## CsPt5SnTe2 in Pmma
r2SCAN meta-GGA results
conventional cell volume: 425.5 Å³
number of formula units Z: 2

## Nb10Sr3Ba2O30 in No. 1
r2SCAN meta-GGA results
unit cell volume (45 atoms): 628.6 Å³

## TlSe-type InTlS2
r2SCAN meta-GGA results
unit cell volume (16 atoms): 418.3 Å³

## Cu2GeTe2Se in No. 44
r2SCAN meta-GGA results
unit cell volume: 300.2 Å³
number of atoms in the cell: 12
volume per atom: 25.02 Å³

## AlNiSb in No. 216
SG4 results
unit cell volume (Z = 4): 204.8 Å³

## CoNiS2 in No. 164
MACE-MPA-0 (machine-learned potential) results
unit cell volume (Z = 1): 52.31 Å³
volume per atom: 13.08 Å³

## BeK4P2 in No. 166
DFT (PBE) results
cell volume (hexagonal axes, 21 atoms): 687.2 Å³

## RhCs2H5 in No. 42
r2SCAN meta-GGA results
unit cell volume: 745.6 Å³
number of atoms in the cell: 32

## Pt2Se3S in No. 164
r2SCAN+rVV10 results
conventional cell volume: 248.2 Å³
number of formula units Z: 2

## Si3Sb4 in No. 176
DFT (PBEsol) results
conventional cell volume (Z = 2): 439.1 Å³

## W2B in No. 140
r2SCAN meta-GGA results
unit cell volume: 147.1 Å³
number of atoms in the cell: 12

## AgZn in P4/mmm
PET-MAD-S 1.6 (machine-learned potential) results
volume of the unit cell (2 atoms): 31.13 Å³
volume per atom: 15.56 Å³